DFT-HSE06 predicts that monoclinic CsSbS2 in P2_1/c has a formation energy from the elements of -0.8 eV atom⁻¹. r2SCAN+rVV10 shifted to the HSE06 gap predicts that triclinic C22H16F6O2S2 in P-1 has a photon energy hν at the 1 per micron onset of direct absorption of 3.10 eV, a computed absorption onset relative to the band gap of 0.01 eV, a photon energy hν at the 10 per micron onset of direct absorption of 3.15 eV, a linear absorption coefficient (direct transitions, 589 nm) of 0.00 per μm and a theoretical maximum power conversion efficiency of a 0.5 μm thick solar cell from direct absorption of 2.6 %. r2SCAN shifted to the HSE06 gap + spin-orbit coupling gives tetragonal Bi3O4At in P4/mmm a computed absorption onset relative to the band gap of 0.07 eV, a photon energy hν at the 10 per micron onset of direct absorption of 2.31 eV, a linear absorption coefficient (direct transitions, 589 nm) of 7.8 per μm and a theoretical maximum power conversion efficiency of a 0.5 μm thick solar cell from direct absorption of 21.5 %. DFT-r2SCAN predicts that orthorhombic BaGaON in Pbca has a total magnetic moment per atom of 0.0 μB per atom. DFT-r2SCAN predicts that monoclinic Sr3Y2Sb4 in P2_1/m has a total magnetic moment per atom of 0.0 μB per atom. r2SCAN+rVV10 predicts that C8H4N8Tl2 in C2/c has an elastic modulus c11 of 23.5 GPa, an elastic modulus c12 of 15.2 GPa, an elastic modulus c13 of 28.3 GPa, an elastic modulus c22 of 22.8 GPa, an elastic modulus c23 of 20.9 GPa and an elastic modulus c33 of 53.4 GPa. DFT-r2SCAN predicts that tetragonal La2Pt4CuGa3 in P-4m2 has an imaginary part of the interband dielectric function at 3 eV of 10 and an imaginary part of the interband dielectric function at 5 eV of 8.2. r2SCAN+U predicts that YAcFe2O6 in Cm has a mean atomic volume of 12 Å³ per atom. DFT-HSE06 gives the Sn_i defect in 2H-SnS2 (remark: further charges may be stable) an E_ZPL (electron capture, initial charge +3) of 1.68 eV and an average vibrational quantum for electron capture by a centre of charge +3 of 32 meV. HSE06 + spin-orbit coupling gives tetragonal Cu2CdSiSe4 in I-42m a thermopower S (undoped, a direction, 900 K) of -533 μV/K and an undoped c-axis Seebeck coefficient at 900 K of -529 μV/K. r2SCAN+rVV10 gives monoclinic Cs2KInI4 in P2/m a hole effective mass at 4° from the a axis of 1.6 m_e, a b-axis hole mass mh,b of 2.5 m_e and a mh at 4° to the (001) plane normal of 4.1 m_e. r2SCAN+rVV10 with HSE06 band edges predicts that the N_Se defect in orthorhombic As2Se3 in Pnma (direct coordinates 0.21 0.25 0.31, Wyckoff symbol 4c) (remark: further charges may be stable; The perfect crystal gains by a distortion that a defect or a carrier set off in another calculation, so it is probably unstable at 0 K, and these numbers are for the undistorted form) has a transition level (+/-) above Ev of 0.08 eV and a transition level (+/-) below Ec of 1.20 eV. DFT-PBEsol predicts that orthorhombic Co2Al2SnSi in Imma has a total magnetic moment per atom of 0.1 μB per atom. DFT-r2SCAN gives tetragonal Y2RuGa8 in P4/mmm an imaginary part of the interband dielectric function at 0.5 eV of 58, an imaginary part of the interband dielectric function at 0.75 eV of 48, an imaginary part of the interband dielectric function at 1 eV of 41, an imaginary part of the interband dielectric function at 1.25 eV of 37, an imaginary part of the interband dielectric function at 1.5 eV of 33 and an imaginary part of the interband dielectric function at 2 eV of 28. DFT-HSE06 predicts that orthorhombic FePt2Co in Pmmm has a formation energy from the elements of -0.6 eV atom⁻¹. r2SCAN+rVV10 gives Ti2O3(TeO3) in P21/c a total magnetic moment per atom of 0.0 μB per atom.